DFT results

Compound & Symmetry & Method & Result \\
\hline
InGaSeTe & R3m & rVV10 & unit cell volume (hexagonal axes) 746.9 Å³; number of formula units Z 6 \\
rhombohedral InGaNSb & R3m & PET-OMat-S (machine-learned potential) & unit cell volume (hexagonal axes) 268.9 Å³; number of atoms in the cell 12; volume per atom 22.41 Å³ \\
rhombohedral Rb3RhF6 & R-3 & PET-MAD-S 1.6 (machine-learned potential) & unit cell volume (hexagonal axes) 558.8 Å³; number of atoms in the cell 30 \\
orthorhombic V2CuS4 & Imm2 & MACE-MPA-0 (machine-learned potential) & unit cell volume 261.2 Å³; number of atoms in the cell 14 \\
monoclinic Sc6Ga2O & P21/c & r2SCAN & unit cell volume 342.9 Å³; number of formula units Z 2 \\
tetragonal AlIn & P4/mmm & revPBE & unit cell volume 45.50 Å³; number of formula units Z 1 \\
tetragonal MgIn2Se4 & I-42m & PBEsol & unit cell volume (Z = 2) 388.1 Å³ \\
beta-CuI & P63mc & PBE & unit cell volume 114.0 Å³; number of atoms in the cell 4 \\